{"compound": "La8Cu3O16", "space_group": "#2", "method": "r2SCAN", "energy offset ΔE to the next same-spin valence band [eV]": 0.03}